{"formula": "Nb4Mn", "sg": "I4/m, tetragonal", "case": "+3% equibiaxial strain in (001)", "xc": "HISS", "remark": "without LO-TO splitting", "maximum zone-center phonon frequency (no LO-TO splitting) [cm⁻¹]": 240}
{"formula": "Nb4Ni", "sg": "C2/m, monoclinic", "xc": "HSE06", "remark": "without LO-TO splitting", "maximum zone-center phonon frequency (no LO-TO splitting) [cm⁻¹]": 234}
{"formula": "NaAlTe2", "sg": "I-42d, tetragonal", "xc": "r2SCAN", "remark": "without LO-TO splitting", "maximum zone-center phonon frequency (no LO-TO splitting) [cm⁻¹]": 330}
{"formula": "In2Sn7", "sg": "P-31m, trigonal", "xc": "PET-MAD-S 1.6 (machine-learned potential)", "remark": "without LO-TO splitting", "maximum zone-center phonon frequency (no LO-TO splitting) [cm⁻¹]": 90}
{"formula": "YMn2Si2", "sg": "I4/mmm", "xc": "HSE06", "remark": "doubtful; without LO-TO splitting", "maximum zone-center phonon frequency (no LO-TO splitting) [cm⁻¹]": 435}
{"formula": "L12 MnNi3", "sg": "Pm-3m", "xc": "HSE12s", "remark": "without LO-TO splitting", "maximum zone-center phonon frequency (no LO-TO splitting) [cm⁻¹]": 282}
{"formula": "LaGe2NbO8", "sg": "I-4, tetragonal", "xc": "PET-MAD-S 1.6+D3(BJ) (machine-learned potential)", "remark": "without LO-TO splitting", "maximum zone-center phonon frequency (no LO-TO splitting) [cm⁻¹]": 785}
{"formula": "CsPO2N2H4", "sg": "P43212", "xc": "r2SCAN", "remark": "without LO-TO splitting", "maximum zone-center phonon frequency (no LO-TO splitting) [cm⁻¹]": 3473}
{"formula": "ordered Cd0.4Zn0.6S", "sg": "I-4m2, tetragonal", "xc": "PBEsol", "remark": "without LO-TO splitting", "maximum zone-center phonon frequency (no LO-TO splitting) [cm⁻¹]": 319}
{"formula": "Sr2ZnF6", "sg": "Cmce, orthorhombic", "xc": "r2SCAN", "remark": "has imaginary modes; without LO-TO splitting", "maximum zone-center phonon frequency (no LO-TO splitting) [cm⁻¹]": 505}
{"formula": "Pb2CdS3", "sg": "Immm, orthorhombic", "case": "+4.5% (001) biaxial strain, out-of-plane dimension fixed", "xc": "PET-MAD-S 1.6 (machine-learned potential)", "remark": "without LO-TO splitting", "maximum zone-center phonon frequency (no LO-TO splitting) [cm⁻¹]": 211}
{"formula": "PtSn3S8", "sg": "R-3m, rhombohedral", "xc": "r2SCAN+rVV10", "remark": "without LO-TO splitting", "maximum zone-center phonon frequency (no LO-TO splitting) [cm⁻¹]": 337}
{"formula": "Sr6ScGa(BO3)6", "sg": "R-3, rhombohedral", "xc": "r2SCAN", "remark": "without LO-TO splitting", "maximum zone-center phonon frequency (no LO-TO splitting) [cm⁻¹]": 1321}
{"formula": "Fe5Si", "sg": "P-3m1", "xc": "r2SCAN", "remark": "without LO-TO splitting", "maximum zone-center phonon frequency (no LO-TO splitting) [cm⁻¹]": 353}
{"formula": "MgRuGe2O6", "sg": "C2/m, monoclinic", "case": "using the MgRuPb2O6 cell parameters", "xc": "PBEsol", "remark": "without LO-TO splitting", "maximum zone-center phonon frequency (no LO-TO splitting) [cm⁻¹]": 607}
{"formula": "ordered HgSe0.75Te0.25", "sg": "Pmm2, orthorhombic", "xc": "Stillinger-Weber (force field)", "remark": "without LO-TO splitting", "maximum zone-center phonon frequency (no LO-TO splitting) [cm⁻¹]": 213}
{"formula": "B2 CoGa", "sg": "Pm-3m", "case": "+1% biaxial strain in the (111) plane", "xc": "LDA", "remark": "without LO-TO splitting", "maximum zone-center phonon frequency (no LO-TO splitting) [cm⁻¹]": 258}
{"formula": "YFe2Al2", "sg": "I4/mmm", "xc": "PBEsol", "remark": "without LO-TO splitting", "maximum zone-center phonon frequency (no LO-TO splitting) [cm⁻¹]": 347}
{"formula": "Y2HfS5", "sg": "Pnma, orthorhombic", "xc": "r2SCAN", "remark": "without LO-TO splitting", "maximum zone-center phonon frequency (no LO-TO splitting) [cm⁻¹]": 365}
{"formula": "NaInTe2", "sg": "I4/mcm, tetragonal", "xc": "r2SCAN+rVV10", "remark": "without LO-TO splitting", "maximum zone-center phonon frequency (no LO-TO splitting) [cm⁻¹]": 194}
{"formula": "AgCuGa2Se4", "sg": "I-42m, tetragonal", "case": "using the AgCuAl2Se4 cell parameters", "xc": "r2SCAN", "remark": "without LO-TO splitting", "maximum zone-center phonon frequency (no LO-TO splitting) [cm⁻¹]": 263}
{"formula": "In2AlP2As", "sg": "Cm", "case": "at 2 GPa", "xc": "SevenNet-0+D3(BJ) (machine-learned potential)", "remark": "without LO-TO splitting", "maximum zone-center phonon frequency (no LO-TO splitting) [cm⁻¹]": 404}
{"formula": "La2YGe", "sg": "P4/mmm, tetragonal", "xc": "PET-OMAD-S (machine-learned potential)", "remark": "without LO-TO splitting", "maximum zone-center phonon frequency (no LO-TO splitting) [cm⁻¹]": 166}
{"formula": "Ba2VO4", "sg": "Pnma", "xc": "r2SCAN+U", "remark": "has imaginary modes; without LO-TO splitting", "maximum zone-center phonon frequency (no LO-TO splitting) [cm⁻¹]": 777}
{"formula": "Li2HgSiS2Se2", "sg": "C2, monoclinic", "xc": "HSE06", "remark": "without LO-TO splitting", "maximum zone-center phonon frequency (no LO-TO splitting) [cm⁻¹]": 524}
{"formula": "ordered AgBSe0.5Te1.5", "sg": "C2, monoclinic", "case": "+1.5% equibiaxial strain in (001)", "xc": "r2SCAN", "remark": "without LO-TO splitting", "maximum zone-center phonon frequency (no LO-TO splitting) [cm⁻¹]": 534}
{"formula": "Hg4S3Se", "sg": "Pmm2", "xc": "PET-MAD-S 1.6 (machine-learned potential)", "remark": "without LO-TO splitting", "maximum zone-center phonon frequency (no LO-TO splitting) [cm⁻¹]": 265}
{"formula": "monoclinic Cu2GeS3", "xc": "PET-OMat-S (machine-learned potential)", "remark": "without LO-TO splitting", "maximum zone-center phonon frequency (no LO-TO splitting) [cm⁻¹]": 374}
{"formula": "CuNiFeF6", "sg": "P42nm", "xc": "r2SCAN+U", "remark": "without LO-TO splitting", "maximum zone-center phonon frequency (no LO-TO splitting) [cm⁻¹]": 514}
{"formula": "Al2GeS4", "sg": "Cccm, orthorhombic", "xc": "r2SCAN", "remark": "has imaginary modes; without LO-TO splitting", "maximum zone-center phonon frequency (no LO-TO splitting) [cm⁻¹]": 513}
{"formula": "RbAgTe", "sg": "P-6m2, hexagonal", "xc": "r2SCAN", "remark": "without LO-TO splitting", "maximum zone-center phonon frequency (no LO-TO splitting) [cm⁻¹]": 133}
{"formula": "Fe2Cr3O12", "sg": "P21/c", "xc": "CHGNet 0.3.0 (machine-learned potential)", "remark": "not the ground state; without LO-TO splitting", "maximum zone-center phonon frequency (no LO-TO splitting) [cm⁻¹]": 843}